| formula | space group | method | result |
|---|---|---|---|
| CsPdHBr6 | P-1 | r²SCAN+rVV10 | quadrupole coupling size (H) 0.032 MHz; highest NQR line (H) 0.026 MHz |
| Ti2TaPd9 | P4/mmm | r2SCAN meta-GGA | quadrupole coupling size (Ta) 40.1 MHz; highest NQR line (Ta) 8.60 MHz |
| BaDy2MnO5 | Pnma | r²SCAN+U | quadrupole coupling size (Mn) 43.2 MHz; highest NQR line (Mn) 12.9 MHz |
| CsPbAsCl6 | P312 | r²SCAN+rVV10 | quadrupole coupling size (Cl) 22.9 MHz; highest NQR line (Cl) 12.2 MHz |
| SrScCu10 | Pmmm | r2SCAN meta-GGA | quadrupole coupling size (Sc) 20.2 MHz; highest NQR line (Sc) 4.30 MHz |
| Ni5Cu2Zn2 | C2/m | r2SCAN meta-GGA | quadrupole coupling size (Zn) 2.85 MHz; highest NQR line (Zn) 0.769 MHz |
| LaCrGeO5 | Pbam | r²SCAN+U | quadrupole coupling size (Cr) 3.98 MHz; highest NQR line (Cr) 1.99 MHz; field gradient Vzz (Ge) 3.58 ×10²¹ V/m²; field gradient's asymmetry (Ge) 0.31; quadrupole coupling size (Ge) 17.0 MHz; highest NQR line (Ge) 2.80 MHz |
| Sr2GdCu2NbO8 | I4/mcm | r²SCAN+U | quadrupole coupling size (Gd) 183 MHz; highest NQR line (Gd) 91.5 MHz; field gradient Vzz (Cu) -12.0 ×10²¹ V/m²; field gradient's asymmetry (Cu) 0.00; quadrupole coupling size (Cu) 63.7 MHz; highest NQR line (Cu) 31.8 MHz |